Calculated properties

Mo2MgO5 in #63
functional: r²SCAN+U
calculated band gap: 1.68 eV